Computed values

At the GGA-PBE level, rhombohedral indium aluminum phosphide InAl4P5 (R3m) shows a unit cell volume (hexagonal axes) of 656.7 Å³ and a number of formula units Z of 3.